Within LDA, B₂LaRu₃ in P6/mmm is found to have a bulk modulus B of 242 GPa.